Crystal & Symmetry & Method & Density [g/cm³] & Energy above competing phases [meV/atom] & Cohesive energy [eV/atom] \\
\hline
B8Se12S3I6 & P21/m, #11 & r²SCAN+rVV10 & 3.77 & 46 & 3.62 \\